First-principles data

## AgCuRhO4 (Imma)
r2SCAN+U results
site-projected magnetic moment of Ag: 0.19 Bohr magnetons
site-projected magnetic moment of Cu: -0.50 Bohr magnetons
site-projected magnetic moment of Rh: 0.61 Bohr magnetons

## trigonal RbNaHgF6 (#149)
r2SCAN meta-GGA results
site-projected magnetic moment of Hg: 0.58 Bohr magnetons
site-projected magnetic moment of F: 0.23 Bohr magnetons

## cubic Sc4Sb3 (#220)
r2SCAN meta-GGA results
site-projected magnetic moment of Sc: 0.48 Bohr magnetons
site-projected magnetic moment of Sb: -0.05 Bohr magnetons

## KLaPuBr6 (P-31c)
r2SCAN+U results
site-projected magnetic moment of La: 0.06 Bohr magnetons
site-projected magnetic moment of Pu: 5.53 Bohr magnetons